First-principles data

CdZn$_{3}$Si$_{2}$O$_{8}$ in R$\bar{3}$m; DFT-PBEsol; c$_{13}$ 147.6 GPa; c$_{33}$ 267.4 GPa; c$_{44}$ 55.61 GPa; VRH Poisson's ratio 0.354; longitudinal wave velocity of the polycrystalline aggregate 6.916 km/s; transverse acoustic velocity v$_{T}$ in polycrystalline form 3.285 km/s
cubic BeSe(110)/M'-type GdTaO$_{4}$(001) heterostructure; r²SCAN+rVV10 with HSE06 band edges (remark: 4f levels left out); valence-band edge of BeSe above that of GdTaO$_{4}$ 2.53 eV; conduction-band edge of BeSe above that of GdTaO$_{4}$ 0.26 eV
Zn$_{2}$GeTe$_{4}$ in I$\bar{4}$2m, at 600 K; r²SCAN+rVV10; heat-carrier mean free path (median) 42 nm; median speed of heat-carrying phonons 1.7 km/s; median τ of heat-carrying phonons 22 ps
Mg$_{2}$TiIr$_{5}$B$_{2}$ in P4/mbm, (210) surface plane, Mg-terminated, with Mg and TiIr$_{3}$ beneath and, on the other side, Ir$_{2}$B$_{2}$-terminated, with Ir beneath; DFT-r2SCAN; averaged surface energy E$_{surf}$ 2.35 J m⁻²; mean surface stress (f$_{xx}$ + f$_{yy}$)/2 (tension positive) 2.5 N/m
SrAuO$_{2}$ in C2/m, at 600 K; DFT-r2SCAN; lattice heat conductivity 3.0 W/(m·K); isotope-pure lattice thermal conductivity (LTC) 3.0 W/(m·K); polycrystalline lattice thermal conductivity (100 nm grain size) 2.4 W/(m·K); lattice heat diffusivity 1.2 mm²/s; volumetric heat capacity at constant volume 2.50 MJ/(m³ K); anharmonic linewidth/frequency (heat-capacity-weighted, %) 5.2
BaSr$_{4}$Au$_{2}$O$_{8}$ in I4/mmm, gold vacancy defect (VAu); r²SCAN with HSE06 band edges; (3+/2+) charge transition level above the VBM 0.21 eV; (3+/2+) charge transition level below the CBM 2.81 eV; (2+/0) charge transition level above the VBM 1.06 eV; (2+/0) charge transition level below the CBM 1.96 eV; acceptor ionization energy (0/-) 1.51 eV; (0/-) charge transition level below the CBM 1.50 eV
ScZr$_{4}$Ru$_{5}$ in P4/mmm; DFT-r2SCAN; ρ × λ (worst axis) 23.7 ×10⁻¹⁶ Ω m²
M-type GdTaO$_{4}$ in C2/c; r²SCAN, Reuss's bound at 300 K; B$_{R}$ (300 K, r2SCAN) 148.7 GPa